Calculated properties

Q: What does r²SCAN+rVV10 give for LaVF7 in Pmmn?
A: The magnetic moment is 0.00 μB per formula unit.

Task: estimate the PW91 result for Sr2ZrRuO6 in I4/m (remark: another spin order may be lower).
Answer: magnetic moment 2.02 μB per formula unit

Task: estimate the HSE06 result for ErPtP in F-43m (remark: another spin order may be lower).
Answer: magnetic moment 3.01 μB per formula unit

Task: estimate the LDA result for SrRuFeB2 in I-4m2 (remark: another spin order may be lower).
Answer: magnetic moment 1.23 μB per formula unit

Q: What does r²SCAN+U give for Ru2O5 in C2/c?
A: The magnetic moment is 0.00 μB per formula unit.

Q: What does r²SCAN give for Nd2SnO2 in I4/mmm (remark: 4f moments left out)?
A: The magnetic moment is 0.00 μB per formula unit.

Task: estimate the r²SCAN result for Li2NiAsH in R3m.
Answer: magnetic moment 0.00 μB per formula unit

Q: What does r²SCAN+U give for Mg3Cr2O6 in C2/m?
A: The magnetic moment is 0.00 μB per formula unit.

Task: estimate the r²SCAN+rVV10 result for Cs2SrCaBi2 in P21/m.
Answer: magnetic moment 0.00 μB per formula unit

Task: estimate the r²SCAN result for Sr4CoVO8 in Pmmn (remark: another spin order may be lower).
Answer: magnetic moment 3.00 μB per formula unit

Q: What does r²SCAN give for Sr3NiN2O in P4/mmm (remark: not the ground state)?
A: The magnetic moment is 2.00 μB per formula unit.

Task: estimate the LDA result for MnAuSb in P4/nmm (remark: not the ground state).
Answer: magnetic moment 2.54 μB per formula unit

Task: estimate the r²SCAN+rVV10 result for RbBiS2 in P21/c.
Answer: magnetic moment 0.00 μB per formula unit

Task: estimate the PBE0 result for thulium nickel borocarbide in I4/mmm (remark: 4f moments left out).
Answer: magnetic moment 0.27 μB per formula unit

Task: estimate the r²SCAN+U+rVV10 result for NiO in P63/mmc.
Answer: magnetic moment 0.00 μB per formula unit

Q: What does r²SCAN give for Mn2Pd4As in P-4m2?
A: The magnetic moment is 0.00 μB per formula unit.

Q: What does r²SCAN give for TaMn6Pd in Amm2?
A: The magnetic moment is 5.31 μB per formula unit.

Task: estimate the r²SCAN result for A15 V3Sb in Pm-3n.
Answer: magnetic moment 0.00 μB per formula unit

Q: What does r²SCAN give for YRuGe in Pnma?
A: The magnetic moment is 0.00 μB per formula unit.

Task: estimate the HSE06 result for SnP2S6 in R3.
Answer: magnetic moment 0.00 μB per formula unit

Q: What does r²SCAN+rVV10 give for CuAsSe in Pnma?
A: The magnetic moment is 0.00 μB per formula unit.

Q: What does PBEsol give for Sr4MoFe3O12 in P4/mmm?
A: The magnetic moment is 10.28 μB per formula unit.

Task: estimate the r²SCAN result for AlNbTe in P4/nmm.
Answer: magnetic moment 0.00 μB per formula unit

Q: What does r²SCAN give for BiZnF6 in R-3?
A: The magnetic moment is 0.00 μB per formula unit.

Q: What does r²SCAN give for FeSn2 in I4/mcm (remark: other calculations of this phase find no net moment)?
A: The magnetic moment is 1.79 μB per formula unit.

Task: estimate the r²SCAN+U+rVV10 result for LiCrPO4 in P21/m.
Answer: magnetic moment 0.00 μB per formula unit

Q: What does r²SCAN give for Co4Pt5Cu in P4/mmm (remark: another spin order may be lower)?
A: The magnetic moment is 9.97 μB per formula unit.

Q: What does r²SCAN+rVV10 give for LaMgGa in P-62m?
A: The magnetic moment is 0.00 μB per formula unit.

Q: What does r²SCAN+rVV10 give for PbSn5O12 in Cmmm?
A: The magnetic moment is 0.00 μB per formula unit.

Q: What does r²SCAN give for Nb3Be2B2 in Immm?
A: The magnetic moment is 0.00 μB per formula unit.

Q: What does r²SCAN+U give for Na5Mn2(CO3)2(PO4)2 in P-1 (remark: the magnetic order is undecided)?
A: The magnetic moment is 9.0 μB per formula unit.

Q: What does r²SCAN give for Sr2Bi2Te5 in P-3m1?
A: The magnetic moment is 0.00 μB per formula unit.